[SG4] GaAl2InSb3As in No. 6: mean atomic volume = 29 Å³/atom
[r2SCAN+rVV10] EuGeS3 in No. 2: Eu 5d electron count per atom (filled states) = 1.3, Eu 4f electron count per atom (filled states) = 6.9, Eu 4f-band center vs. VBM (occupied states) = -0.15 eV, Ge 4s electron count per atom (filled states) = 1.2, Ge 4s-band center vs. VBM (occupied states) = -11.91 eV, Ge 4p electron count per atom (filled states) = 2.1
[r2SCAN] YCs3F6 in No. 14: enthalpy of formation = -3.6 eV atom⁻¹
[HSE06] N8O16Sb7AsF48 in No. 71: calculated energy band gap = 5.6 eV
[HSE06] zinc-blende SiGe, nearest-neighbor B_Ge–C_Si pair, chemically ordered alloy (remark: B_Ge–C_Si(-1) can rearrange into a lower defect): total spin moment for q = -1 = 0 μ_B
[r2SCAN] Ga2CuRh3Mg3 in No. 189: ε′(633 nm) = -2.7, imaginary part of the dielectric function at 633 nm = 14
[LDA] Al2ZnCuY in No. 107: mean atomic volume = 17 Å³/atom
[r2SCAN] Ga4NiGd in No. 63: second-order elastic constant C11 = 172 GPa, second-order elastic constant C12 = 48.9 GPa, second-order elastic constant C13 = 78.6 GPa, second-order elastic constant C22 = 174 GPa, second-order elastic constant C23 = 54.0 GPa, second-order elastic constant C33 = 151 GPa
[r2SCAN] In2Ag2Pd2ZrHf in No. 115: mean Hf Bader volume = 14.3 Å3, mean Zr Bader volume = 14.6 Å3, mean Pd Bader volume = 21.0 Å3, mean Ag Bader volume = 19.4 Å3, mean In Bader volume = 18.5 Å3
[PBEsol] NbTi3Hf2N6 in No. 187: enthalpy of formation = -1.7 eV atom⁻¹
[r2SCAN+SOC] CeP2Se6 in No. 84: valence-band spin splitting = 0.00 meV, valence-band spin-splitting constant = 0.00 eV Å, spin splitting ΔCB = 0.00 meV, CB spin-splitting coefficient α = 0.00 eV Å
[r2SCAN] CuNi3 in No. 25: G-modulus = 78.9 GPa, elastic modulus (E) = 209 GPa, Poisson coefficient = 0.33, ρ = 9.26 g/cm3, bulk modulus (K) = 201 GPa, universal anisotropy index A^U = 0.36